First-principles data

crystal, space group, system, method, remark, result
ordered CdTe0.2S0.8, "I-4m2, no. 119", "S-on-Cd antisite (SCd), reduced coordinates (0, 0, 0.19), position 4e", r²SCAN+rVV10 with HSE06 band edges, -, (0/+1) donor level above the valence band 0.04 eV; (0/+1) donor level below the conduction band 1.34 eV; (-2/0) transition level above the valence band 1.26 eV; (-2/0) transition level below the conduction band 0.12 eV
Ba3GeO4, "Pnma, no. 62", -, DFT-HSE06, -, calculated VBM–CBM gap 2.25 eV
Rb3V2F7, I4/mmm, -, r²SCAN+U, -, total magnetic moment per atom 0.00 μ_B/atom
Heusler Ru2NbAl, -, electrons in the conduction band, r²SCAN+SOC, "The undoped crystal's own electrons and holes change the coefficient by 10 μV/K or more up to 10²⁰ per cm³ at 300 K, up to 10²⁰ at 600 K and up to 10²⁰ at 900 K, and the second set's often at heavier doping and lower temperature too. Those values, of which some even have their sign reversed, hang on the overlap, and on giving electrons and holes the same relaxation time. HSE06 gives these bands a gap of 0.19 eV", thermopower at 900 K for a doping level of 1e+18 cm⁻³ 16 uV/K; thermopower at 900 K for a doping level of 1e+19 cm⁻³ 13 uV/K; thermopower at 900 K for a doping level of 1e+20 cm⁻³ -14 uV/K; thermopower at 900 K for a doping level of 1e+21 cm⁻³ -67 uV/K
ordered Ge2.5Si1.5C3, "Cm, no. 8", "As substitutional on Si (AsSi) (site 3 of 3), substituted fraction x = 1/9", DFT-HSE06, doubtful: it includes the strain energy of another functional's geometry, energy of substitution 2.32 eV
ordered Si0.4375Ge0.5625, "P3m1, no. 156", -, HISS, -, calculated VBM–CBM gap 1.04 eV
Co2MnIn, "P4/mmm, no. 123", -, DFT-r2SCAN, -, small-sphere absorption in water over the 400–700 nm range 11 μm²/μm³; small-sphere absorption in water over the 700–1350 nm range 5.9 μm²/μm³
La2ZnSi, "Fm-3m, no. 225", -, DFT-r2SCAN, -, perceptual lightness L* 79; CIE 1976 a* coordinate -2; color parameter b* -6; CIELAB chroma C* 6
marcasite-type RuTe2, "Pnnm, no. 58", hole transport, r²SCAN+SOC, "The undoped crystal's own electrons and holes change the coefficient by 10 μV/K or more up to 10¹⁸ per cm³ at 600 K and up to 10¹⁹ at 900 K, and the second set's often at heavier doping and lower temperature too. Those values hang on the gap, and on giving electrons and holes the same relaxation time. r2SCAN usually makes a gap too narrow. HSE06 gives these bands a gap of 0.97 eV", peak thermoelectric power factor per relaxation time at 600 K for a thermopower magnitude of 100 μV/K or more 14 ×10¹⁰ W/(m K² s)
MgTiCdGa, "Pmmm, no. 47", ε_biax = -1.5% in the (010) plane, DFT-PBEsol, -, optical reflectance for 589 nm light 48.30 %; 589 nm refractive index 3.217; k at 589 nm 2.666; 193 nm refractive index 0.624; k at 193 nm 2.477
Ba2CuAl, R3m, -, r²SCAN+rVV10, -, hyperbolic window width 0.00 eV; average imaginary part of the interband relative permittivity (800–2500 nm) 33
MgSiS3, P21/m, -, r²SCAN+rVV10, without LO-TO splitting, highest-frequency Γ mode without LO–TO splitting 610 1/cm